DFT results

crystal, symmetry, theory, remark, result
Au2ClF3, C2, r²SCAN+D3(BJ), -, volume of the conventional unit cell (12 atoms) 205.3 Å³
Li₃TeF, "Pm3̄m, No. 221", r²SCAN+rVV10, -, volume of the conventional unit cell 72.90 Å³; number of atoms in the cell 5
Ti₃Mo₃Cu₇, "R3m, No. 160", r²SCAN, -, unit cell volume (hexagonal axes) 523.7 Å³; number of formula units Z 3
C₁₇H₁₄O₃, "Cmc2₁, No. 36", r²SCAN+rVV10, -, unit cell volume 1201 Å³; number of atoms in the cell 136
Mg₆Ir₂Ag, "P3̄m1, No. 164", HSE12s, -, cell volume (9 atoms) 152.8 Å³
Ca₃Y, "P4/nmm, No. 129", optPBE-vdW, -, unit cell volume 310.1 Å³; number of atoms in the cell 8
RbLa₂CuTe₂S₂, "Cmcm, No. 63", r²SCAN, -, volume of the conventional unit cell (Z = 4) 995.5 Å³
Li₅ClBr₄, "I4/mmm, No. 139", PBEsol+D3, -, cell volume V 378.7 Å³; number of formula units Z 2; volume per atom 18.94 Å³
Ni2Hf2SeS3, P3m1, r²SCAN+rVV10, -, volume of the unit cell (8 atoms) 136.7 Å³; volume per atom 17.09 Å³
nickel digermanide, "I4/mcm, No. 140", GGA-PBEsol, -, cell volume V 169.9 Å³; number of formula units Z 4
DyTaO4, P-1, r²SCAN, -, volume of the conventional unit cell (24 atoms) 297.4 Å³
YBiO₂I₂, "P4mm, No. 99", BEEF-vdW, -, unit-cell volume (Z = 1) 158.8 Å³
tantalum metal, "Im3̄m, No. 229", GGA-PBEsol, -, unit cell volume (2 atoms) 35.40 Å³
Y₆Co₄AgAu, "I4/mmm, No. 139", HSE, doubtful, cell volume 518.2 Å³; number of atoms in the cell 24
Zr₂IrPtCu₂Al₂, "P4̄m2, No. 115", GGA-PBEsol, -, conventional cell volume (8 atoms) 123.9 Å³; volume per atom 15.48 Å³
hafnium monosilicide, "F4̄3m, No. 216", GGA-PBE, -, unit cell volume (8 atoms) 221.9 Å³; volume per atom 27.74 Å³
α-lead monoxide, -, MACE-MPA-0+D3(BJ) (machine-learned potential), -, unit cell volume (4 atoms) 83.71 Å³
LaAsTe₃, "P2₁/m, No. 11", MACE-MPA-0 (machine-learned potential), doubtful: it relaxed to a cell whose proportions differ from the given one's by over 8%, cell volume (Z = 2) 309.6 Å³
magnesium bromate, "R3̄, No. 148", r²SCAN, -, cell volume (hexagonal axes) 403.9 Å³; number of formula units Z 3
YbPd₃H, "Pm3̄m, No. 221", r²SCAN, -, unit cell volume (5 atoms) 69.70 Å³
CaHgC₂O₆, "R3̄, No. 148", GGA-PBEsol, -, conventional cell volume (hexagonal axes) 366.7 Å³; number of formula units Z 3
Ta₂TcOs, "Fm3̄m, No. 225", r²SCAN, -, unit cell volume (16 atoms) 254.4 Å³
Y₄Ti₄Si₃Ge, "I4mm, No. 107", r²SCAN, -, unit cell volume 496.6 Å³; number of formula units Z 2
PtI₃Cl, "P1̄, No. 2", r²SCAN+rVV10, -, cell volume 325.3 Å³; number of atoms in the cell 10; volume per atom 32.53 Å³